formula; space group; theory; result
SnZn2GeP4; I-4, no. 82; DFT (r2SCAN); "G 48.6 GPa; Young's modulus E 121 GPa; Poisson ratio 0.24; density 4.36 g/cm^3; bulk modulus 78.6 GPa; universal anisotropy index (5G_V/GR + KV/KR − 6) 0.50"
CuGa2Te4; I-4; DFT (r2SCAN); "G 16 GPa; Young's modulus E 41 GPa"